Calculated properties

crystal  space group  functional  result
PdNiCs4SbP3  Amm2, orthorhombic  Slack's formula on r²SCAN's elastic constants  lattice thermal conductivity at room temperature from the Slack model 0.4 W m-1 K-1
HfMnSb2  P-3m1  DFT (PBEsol)  density 9.27 g/cm³; ΔE vs. competing phases 132 meV atom⁻¹; N(EF) 0.67 per eV per atom
Zn  P63/mmc, hexagonal  r2SCAN meta-GGA  L* value 92; a* value -2; CIELAB b* (+ yellow, − blue) -3; CIELAB chroma C* 4
GaAlF6  C2/m  HSE06 hybrid DFT  calculated Eg^dir 8.78 eV; calculated Eg^SOC 8.78 eV